Compound	Symmetry	Theory	Unit cell volume (Z = 2) [Å³]
CsIn₂SbAs	Pmmn	PBEsol	332.2